DFT results

HfAuZn2 (space group P4/mmm)
functional: r2SCAN
calculated band gap with spin-orbit coupling: 0.00 eV

AgInSe0.208S1.792 (space group #122), random mixed crystal
functional: HSE06
calculated band gap with spin-orbit coupling: 1.40 eV
calculated gap bowing: 0.05 eV

ZnSn0.25Si0.75P2 (space group #122), random mixed crystal
functional: HSE06
calculated band gap with spin-orbit coupling: 1.97 eV

Lu0.625Bi0.375VO4 (space group #141), random mixed crystal
functional: HSE06
calculated band gap with spin-orbit coupling: 4.05 eV